Ag1 Pt3 Zn2(103) slab [P4/mmm], terminated by Pt over PtAgZn₂; DFT-r2SCAN; isotropic part of the surface stress tensor (positive for tension) 2.6 N/m
In4 Pd1 Rh3 [R3̄m]; DFT-r2SCAN; average volume per atom 16.7 Å³ per atom
La2 Ru5 Si4 [Fmmm]; DFT-r2SCAN; C44 85.3 GPa; C55 87.0 GPa; C66 81.9 GPa
Br4 Cl3 Cs3 Sn2 [Immm]; r²SCAN+rVV10; energy above the hull (EAH) 16 meV/atom; cohesive energy of the solid 3.21 eV per atom; theoretical density 3.85 g/cc; formation energy with SOC -1.605 eV per atom
Be2 C1 N4 Si3 [I4̄m2]; DFT-HSE06; average volume per atom 8.6 Å³ per atom
TiTa3N4 [Pm-3m]; DFT-r2SCAN; shear modulus μ 153 GPa; Young's modulus E 399 GPa
Cd1 Hg1 Te2 [I4̄2d], evaluated at temperature T = 300 K; r²SCAN+rVV10; cubic-to-harmonic force ratio in percent at classical thermal displacements 26; four-phonon share of heat-carrying phonon scattering in per cent 41; 100 × κC/(κP + κC) 15
Sr2CoPtO6, (100) film, about 8 Å thick, with S for the outermost O; DFT-HSE06 (remark: doubtful); electron affinity χ 6.18 eV